First-principles data

r2SCAN shifted to the HSE06 gap predicts that elpasolite Rb2NaGdF6 has a zero-frequency electronic refractive index of 1.44, a high-frequency dielectric constant of 2.07, a 589 nm refractive index of 1.45, an Abbe's number of 100, a direct absorption onset at α = 1 μm⁻¹ of 8.67 eV and a computed onset–gap separation (E_onset − E_gap) of 0.32 eV.
r2SCAN shifted to the HSE06 gap gives warwickite-type MgScO(BO3) a zero-frequency electronic refractive index of 1.77, a high-frequency dielectric constant of 3.13, a 589 nm refractive index of 1.79, a long-wavelength birefringence of 0.016, a birefringence Δn at 589 nm of 0.017 and an Abbe's number of 54.
r2SCAN+rVV10 shifted to the HSE06 gap gives C8H7N3 (P21/c, monoclinic) a zero-frequency electronic refractive index of 1.83, a high-frequency dielectric constant of 3.36, a 589 nm refractive index of 1.89, a long-wavelength birefringence of 0.441, a birefringence Δn at 589 nm of 0.507 and an Abbe's number of 20.
r2SCAN shifted to the HSE06 gap gives NaAlCr2O8 (C2/m, monoclinic) a zero-frequency electronic refractive index of 2.05, a high-frequency dielectric constant of 4.22, a 589 nm refractive index of 2.15, a long-wavelength birefringence of 0.063, a birefringence Δn at 589 nm of 0.070 and an Abbe's number of 15.